Within HLE17, Sc2S2Se [R-3m] is found to have a reciprocal of the direction-averaged inverse hole effective mass of 1.176 mₑ. Within r2SCAN+D3(BJ), Zn3Sb6SeS2 [Cm] is found to have a reciprocal of the direction-averaged inverse hole effective mass of 0.224 mₑ, a maximum zone-centre vibrational frequency of the computational cell of 330.4 1/cm and a mixing energy relative to ZnSb2Se and ZnSb2S in the R3m structure of -1.227 meV atom⁻¹. ClF5 [Cmc2_1] was studied in GLLB-SC, where its reciprocal of the direction-averaged inverse hole effective mass equals 2.635 mₑ. Within r2SCAN, Be5MgS4Te2 [P3m1] is found to have a reciprocal of the direction-averaged inverse hole effective mass of 0.362 mₑ, a G_Hill of 42.55 GPa, an isotropic Young's modulus in the Voigt–Reuss–Hill (VRH) scheme of 106.7 GPa, an elastic constant C11 of 131.3 GPa and an elastic constant C12 of 43.45 GPa. Rb2CaSe2O8 [R-3m] was studied in GLLB-SC (remark: doubtful), where its reciprocal of the direction-averaged inverse hole effective mass equals 7.039 mₑ. Within mBJ, Sn3GeS4Se4 [P222] is found to have a reciprocal of the direction-averaged inverse hole effective mass of 2.599 mₑ. Within rVV10+U, Li2Al2SSe3 [C2] (remark: doubtful) is found to have a reciprocal of the direction-averaged inverse hole effective mass of 0.613 mₑ. Pb4CdTeSSe3 [Pm] was studied in PBEsol, where its reciprocal of the direction-averaged inverse hole effective mass equals 0.264 mₑ and its mixing energy relative to Pb4CdS2Se3 and Pb4CdTe2Se3 in the R3m structure equals 9.592 meV atom⁻¹. Within LAK, Ag2In2SeTe3 [C2] is found to have a reciprocal of the direction-averaged inverse hole effective mass of 0.208 mₑ. BaCdAsF [P4/nmm] (+1.5% axial strain along [001] at fixed cross-section) was studied in LDA, where its reciprocal of the direction-averaged inverse hole effective mass equals 0.336 mₑ, its ΔE vs. the undeformed cell equals 1.043 meV atom⁻¹ and its σ (uniaxial, tension positive) equals 0.997 GPa. Within LDA+U, ZnAl2Se3S [Cm] (remark: doubtful) is found to have a reciprocal of the direction-averaged inverse hole effective mass of 0.637 mₑ. Within PBEsol, Pb3ZnSTe3 [R3m] (on the lattice of Cd3ZnSTe3) (remark: doubtful: a control may not isolate what it is meant to, or may not be quite as described) is found to have a reciprocal of the direction-averaged inverse hole effective mass of 0.227 mₑ and a median of the energy distribution of optical transitions of 1.720 eV. Within r2SCAN, Ba2MnB2O6 [C2/m] (remark: not the ground state; doubtful) is found to have a reciprocal of the direction-averaged inverse hole effective mass of 1.898 mₑ. MgCdGe2P4 [I-4] was studied in LMBJ, where its reciprocal of the direction-averaged inverse hole effective mass equals 0.354 mₑ. Mg3Zn4O7 [R3m] was studied in PBEsol, where its reciprocal of the direction-averaged inverse hole effective mass equals 0.815 mₑ, its G_Hill equals 42.13 GPa, its isotropic Young's modulus in the Voigt–Reuss–Hill (VRH) scheme equals 114.3 GPa, its elastic constant C11 equals 211.9 GPa and its elastic constant C12 equals 104.5 GPa. Within PBEsol, Ca2H2O2ClBr [P3m1] is found to have a reciprocal of the direction-averaged inverse hole effective mass of 1.007 mₑ, a G_Hill of 20.11 GPa, an isotropic Young's modulus in the Voigt–Reuss–Hill (VRH) scheme of 52.43 GPa, an elastic constant C11 of 83.47 GPa and an elastic constant C12 of 35.94 GPa.